DFT results

Q: What does DFT (r2SCAN) give for Y2MnAg (space group P4/mmm)?
A: The absorption of a small sphere in water (400 to 700 nm) is 27 μm²/μm³ and the absorption of a small sphere in water (700 to 1350 nm) is 6.9 μm²/μm³.